With r²SCAN+rVV10, we obtain for PbThI₆ [P-31c] a compression modulus of 18 GPa. Calculations on the (116) face of MnNi₂ [I4₁/amd] with the study of adsorption in BEEF-vdW (on RPBE's structures) yield a BEEF-vdW ensemble uncertainty in the H adsorption energy of 0.08 eV, a BEEF-vdW ensemble uncertainty in the N adsorption energy of 0.32 eV and a BEEF-vdW ensemble standard deviation of E_ads(H) − E_ads(N) of 0.27 eV. With r²SCAN+rVV10, we obtain for C₁₆H₁₄Br₂N₂ [P2₁/c] a hull distance of 291 meV per atom, an energy of cohesion of 4.94 eV/atom and a crystallographic density D_x of 1.85 g/cm3. Calculations on SrZnGa2Sn [Imm2] with r2SCAN yield a ρλ product along the least favorable axis of 64.1 ×10⁻¹⁶ Ω m². Calculations on K₃Tl₂O₄ [C2/c] with r2SCAN yield an average volume per atom of 21.0 Å^3/atom. With HSE06 with spin–orbit coupling, we obtain for Ag2CdSnS4 [Pc] an intrinsic Seebeck coefficient along the direction of highest electrical conductivity at 900 K of -674 μV K⁻¹, a 900 K undoped thermopower along the axis of second-highest σ of -679 μV K⁻¹ and a 900 K undoped thermopower along the axis of third-highest σ of -674 μV K⁻¹. Calculations on ZnFeO(PO₄) [Cc] with r²SCAN+U yield a magnetic moment of 0.00 μB per atom. With HSE06 with spin–orbit coupling, we obtain for chalcopyrite BeGeAs₂ an intrinsic a-axis thermopower at 600 K of -34 μV K⁻¹, an intrinsic a-axis thermopower at 900 K of -3 μV K⁻¹, a S_c (undoped, 600 K) of 345 μV K⁻¹ and a S_c (undoped, 900 K) of 242 μV K⁻¹. Calculations on SrAg₂ZnF₆ [P2₁/c] with r²SCAN shifted to the HSE06 gap yield a long-wavelength index of refraction of 1.59, a high-frequency dielectric constant of 2.53, a RI at 589 nm of 1.61, a birefringence in the long-wavelength limit of 0.007, a refractive-index anisotropy at 589 nm of 0.008 and a reciprocal dispersive power of 57. Calculations on a Hf₃Ge₂ (100)/Au (111) junction, fit 2 with r²SCAN+rVV10 yield an interfacial work of separation of 3.42 J m⁻², a minimum interfacial distance of 2.53 Å and a contact potential difference (CPD) of -1.78 eV. Calculations on MgZn₃Te₄ [P-43m] with PBEsol yield a hole eff. mass (directional harmonic avg.) of 0.225 m_0, a Voigt–Reuss–Hill shear modulus of 19.42 GPa, an E_Hill of 51.00 GPa, a stiffness matrix element C11 of 62.45 GPa and a stiffness matrix element C12 of 36.91 GPa. With PBEsol, we obtain for NaInHfF₆ [P312] (biaxially strained by +3% in the (10-10) plane, cell otherwise fixed) a theoretical E_gap of 4.41 eV.